DFT results

According to LAK, trigonal ScInGaN3 (scandium indium gallium nitride) [#156] has a conventional cell volume of 68.44 Å³ and a number of formula units Z of 1.

According to r²SCAN, rhombohedral NaRuO3 (sodium ruthenium oxide) [#148] has a conventional cell volume (hexagonal axes) of 367.8 Å³ and a number of atoms in the cell of 30.

At the HSE06 level, orthorhombic CaPt2O5 (calcium platinum oxide) [#63] shows a conventional cell volume (32 atoms) of 381.4 Å³.

At the r²SCAN level, orthorhombic Cu2HgSiSe3S [#31] shows a conventional cell volume (16 atoms) of 346.7 Å³ and a volume per atom of 21.67 Å³.

At the r²SCAN level, orthorhombic IrSi shows a conventional cell volume (Z = 4) of 113.4 Å³.

According to r²SCAN+rVV10, orthorhombic YMoB4 (yttrium molybdenum boride) [#55] has a conventional cell volume of 253.0 Å³ and a number of atoms in the cell of 24.

According to r²SCAN, trigonal ScIn3O3 (scandium indium oxide) [#147] has a conventional cell volume of 1161 Å³ and a number of atoms in the cell of 70.

According to r²SCAN, ZrTiTe3 [R-3] has a conventional cell volume (hexagonal axes) of 848.4 Å³ and a number of atoms in the cell of 30.

At the PBEsol level, tetragonal CuTl2PSe2 [#119] shows a conventional cell volume of 309.8 Å³ and a number of formula units Z of 2.

At the HSE12s level, W2Ga [I4/mcm] shows a conventional cell volume of 181.4 Å³, a number of atoms in the cell of 12 and a volume per atom of 15.11 Å³.

According to r²SCAN+rVV10, AgTa4Se6S2 [C2/m] has a conventional cell volume (26 atoms) of 546.8 Å³.

According to HSE06+D3, cubic CTe2 [#205] has a conventional cell volume of 476.4 Å³, a number of formula units Z of 4 and a volume per atom of 39.70 Å³.

At the r²SCAN level, orthorhombic ZnInGaO4 (zinc indium gallium oxide) [#74] shows a conventional cell volume of 324.2 Å³ and a number of formula units Z of 4.

At the r²SCAN+U+rVV10 level, triclinic NaCu2HfCl8 (sodium copper hafnium chloride) [#2] shows a conventional cell volume (Z = 1) of 283.9 Å³.

According to PBEsol, monoclinic ordered MnS0.8Se0.2 [#8] (remark: not the ground state) has a conventional cell volume (20 atoms) of 425.0 Å³.

According to PET-OMAD-S (machine-learned potential), trigonal Cd3Be3S4Se2 [#156] has a conventional cell volume of 241.6 Å³ and a number of formula units Z of 1.

At the r²SCAN level, cubic NiSc intermetallic [#221] shows a conventional cell volume of 31.27 Å³, a number of atoms in the cell of 2 and a volume per atom of 15.64 Å³.

At the PET-OMat-S (machine-learned potential) level, orthorhombic BaPd3O4 (barium palladium oxide) [#65] shows a conventional cell volume (16 atoms) of 274.3 Å³ and a volume per atom of 17.14 Å³.

At the r²SCAN+rVV10 level, hexagonal Ni2SbTe [#187] shows a conventional cell volume (4 atoms) of 69.92 Å³.

According to r²SCAN+D4, trigonal ZrSeS [#156] has a conventional cell volume of 73.89 Å³, a number of formula units Z of 1 and a volume per atom of 24.63 Å³.

At the r²SCAN level, cubic LuRh3 intermetallic [#221] shows a conventional cell volume (Z = 1) of 62.72 Å³.

At the r²SCAN level, NbMnSi [Pnma] shows a conventional cell volume of 169.3 Å³, a number of atoms in the cell of 12 and a volume per atom of 14.11 Å³.

At the TPSS level, TiV4Mo [F-43m] shows a conventional cell volume (Z = 4) of 342.6 Å³.

At the PBE level, hexagonal Ta3NbC4 (tantalum niobium carbide) [#187] shows a conventional cell volume of 105.8 Å³, a number of formula units Z of 1 and a volume per atom of 13.22 Å³.

At the PBE level, tetragonal GeSc2Se2Te2 [#119] shows a conventional cell volume of 370.5 Å³ and a number of formula units Z of 2.

At the r²SCAN level, hexagonal LaAgSn intermetallic [#187] shows a conventional cell volume of 160.6 Å³ and a number of atoms in the cell of 6.

At the WC level, monoclinic Sn3STe2 [#8] shows a conventional cell volume (Z = 2) of 340.4 Å³.

At the OFR2 level, η-AuSn4 [#68] shows a conventional cell volume of 495.6 Å³, a number of formula units Z of 4 and a volume per atom of 24.78 Å³.

According to HSEsol, tetragonal CuMg2AlTe4 (copper magnesium aluminum telluride) [#82] has a conventional cell volume (Z = 2) of 477.0 Å³.

According to PBE, orthorhombic YIn4N5 (yttrium indium nitride) [#71] has a conventional cell volume (Z = 2) of 267.2 Å³.

At the rSCAN level, cubic Ti [#229] shows a conventional cell volume (2 atoms) of 34.13 Å³.

According to r²SCAN, orthorhombic Sc15CO6N8 [#71] has a conventional cell volume (Z = 2) of 677.4 Å³ and a volume per atom of 11.29 Å³.